First-principles data

At the r2SCAN+rVV10 level, SnO [Pbcm] shows a second-order elastic constant C11 of 40.3 GPa, a second-order elastic constant C12 of 0.7 GPa, a second-order elastic constant C13 of 8.0 GPa, a second-order elastic constant C22 of 74.7 GPa, a second-order elastic constant C23 of 29.9 GPa and a second-order elastic constant C33 of 112 GPa. According to r²SCAN, CuIr₂Mg₃Y₃ [#189] has a second-order elastic constant C11 of 126 GPa, a second-order elastic constant C12 of 62.4 GPa, a second-order elastic constant C13 of 70.3 GPa, a second-order elastic constant C33 of 122 GPa and a second-order elastic constant C44 of 41.8 GPa. At the r²SCAN level, Au₂LaGe₂ [#129] shows a second-order elastic constant C11 of 131 GPa, a second-order elastic constant C12 of 84.3 GPa, a second-order elastic constant C13 of 88.9 GPa, a second-order elastic constant C33 of 136 GPa, a second-order elastic constant C44 of 37.5 GPa and a second-order elastic constant C66 of 33.0 GPa. According to r²SCAN, Mo₂GaLiO₈ [#2] has a second-order elastic constant C11 of 157 GPa, a second-order elastic constant C12 of 55.2 GPa, a second-order elastic constant C13 of 36.6 GPa, a second-order elastic constant C22 of 152 GPa, a second-order elastic constant C23 of 51.4 GPa and a second-order elastic constant C33 of 67.2 GPa. At the r²SCAN level, CuLi₂O₂ [#71] shows a second-order elastic constant C11 of 297 GPa, a second-order elastic constant C12 of 32.1 GPa, a second-order elastic constant C13 of 73.3 GPa, a second-order elastic constant C22 of 135 GPa, a second-order elastic constant C23 of 57.6 GPa and a second-order elastic constant C33 of 193 GPa. According to r2SCAN+rVV10, In₃Na₇Se₈ [#2] has a second-order elastic constant C11 of 30.5 GPa, a second-order elastic constant C12 of 17.9 GPa, a second-order elastic constant C13 of 20.1 GPa, a second-order elastic constant C22 of 48.6 GPa, a second-order elastic constant C23 of 21.2 GPa and a second-order elastic constant C33 of 51.6 GPa. According to r²SCAN, In₂Ti₈Sb [#12] has a second-order elastic constant C11 of 181 GPa, a second-order elastic constant C12 of 92.1 GPa, a second-order elastic constant C13 of 47.1 GPa, a second-order elastic constant C22 of 144 GPa, a second-order elastic constant C23 of 87.2 GPa and a second-order elastic constant C33 of 193 GPa. At the r²SCAN level, VAgS₂ [#194] shows a second-order elastic constant C11 of 122 GPa, a second-order elastic constant C12 of 12.1 GPa, a second-order elastic constant C13 of 43.6 GPa, a second-order elastic constant C33 of 308 GPa and a second-order elastic constant C44 of 12.8 GPa.